First-principles data

monoclinic HfZr2Ni2Pd2As4 (space group Pm) by DFT (r2SCAN) => formation energy -0.85 eV per atom
trigonal Ni2Ag2In5Bi (space group P3m1) by hybrid DFT (HSE06) => formation energy -0.03 eV per atom
cubic RbTaF3 (space group Pm-3m) by DFT (r2SCAN) => lowest zone-center optical phonon frequency (negative if imaginary) 75.79 cm-1
Y2IrSn4 (space group Amm2) by DFT (r2SCAN) => C44 19.7 GPa, C55 24.0 GPa, C66 33.6 GPa
CaYRu4 (space group F-43m) by DFT (r2SCAN) => on-site magnetic moment m_Ca -0.08 Bohr magnetons, on-site magnetic moment m_Y -0.16 Bohr magnetons, on-site magnetic moment m_Ru 0.93 Bohr magnetons
triclinic InGa7O12 (space group P-1), fluorine-for-oxygen substitution, crystallographic site 2i, (x, y, z) = (0.06, 0.27, 0.04) by hybrid DFT (HSE06) => (0/+1) level relative to the valence band maximum 3.91 eV, (0/+1) level's depth below the conduction band minimum 0.03 eV
trigonal Rb2SnAs2S6 (space group P-3) by r2SCAN+rVV10 => average volume per atom 26.6 Å3/atom
cubic Ba3AsCl3 (space group Pm-3m) by r2SCAN+rVV10 => density 3.73 g/cm³, formation energy with respect to competing phases 66 meV per atom, cohesive energy per atom 4.35 eV per atom
TaPt2Pd (space group Pmmn) by DFT-PBEsol => formation energy -0.71 eV per atom
Sr8As5Te (space group I-4) by r2SCAN+rVV10 => Sr 4d PDOS at EF (states/eV/Sr atom) 0.20, As 4s PDOS at EF (states/eV/As atom) 0.004, As 4p PDOS at EF (states/eV/As atom) 1.16, Te 5s PDOS at EF (states/eV/Te atom) 0.005, Te 5p PDOS at EF (states/eV/Te atom) 0.17
triclinic KSeO4 (space group P-1) by DFT-PBEsol => Voigt–Reuss–Hill shear modulus 8.60 GPa, VRH-averaged elastic modulus E 22.02 GPa, maximum phonon frequency at Γ (simulation cell) 932.2 cm-1, ν (Hill average) 0.280, speed of sound (longitudinal, polycrystalline) 3.135 km s⁻¹, polycrystalline transverse sound velocity 1.733 km s⁻¹
orthorhombic Lu2MgSe4 (space group Pnma) by hybrid DFT (HSE06) => theoretical lowest direct bandgap 2.44 eV, theoretical band-gap energy (incl. SOC) 2.32 eV
cubic Cu3AsS4 (space group P-43m), cadmium-for-copper substitution, 1 out of 12 by PBEsol+D3(BJ) (remark: doubtful: it includes the strain energy of another functional's geometry) => ΔE_sub -0.07 eV
Ba2SrWO6 (space group I4/m) by DFT-PBEsol => static dielectric constant 28.4
monoclinic C8H4Br2O2 (space group C2/c) by r2SCAN+rVV10 => nearest-neighbour bond length d(C–H) 1.08 Å, minimum C–C interatomic distance 1.36 Å, nearest-neighbour bond length d(C–O) 1.36 Å, nearest-neighbour bond length d(C–Br) 1.87 Å
Sr2CuO3 (space group Immm) by PET-OMat-S (machine-learned potential) => lowest zone-center optical phonon frequency (negative if imaginary) 113.2 cm-1